Computed values

| Crystal | Space group | Theory | Result |
|---|---|---|---|
| Lu2CaO4 | Fd-3m | DFT-r2SCAN | average vibrational frequency of the calcium atoms 232 cm-1; average vibrational frequency of the lutetium atoms 138 cm-1; average vibrational frequency of the oxygen atoms 406 cm-1 |
| GaZr4N3 | P63/mmc | DFT-r2SCAN | average vibrational frequency of the gallium atoms 132 cm-1; average vibrational frequency of the zirconium atoms 199 cm-1; average vibrational frequency of the nitrogen atoms 483 cm-1 |
| Zn(NO3)2 | R-3 | DFT-r2SCAN | average vibrational frequency of the zinc atoms 148 cm-1; average vibrational frequency of the nitrogen atoms 947 cm-1; average vibrational frequency of the oxygen atoms 501 cm-1 |
| GaN | - | DFT-r2SCAN | average vibrational frequency of the gallium atoms 243 cm-1; average vibrational frequency of the nitrogen atoms 600 cm-1 |